| Formula | Functional | Ideal work of separation (unrelaxed) [J/m^2] | Interfacial spacing [Å] | Contact work function [eV] | ΔE_vac on adding the sheet [eV] |
|---|---|---|---|---|---|
| monolayer ZrS2 on RuO2(110) | r²SCAN+rVV10 | 0.329 | 2.411 | 5.525 | 0.079 |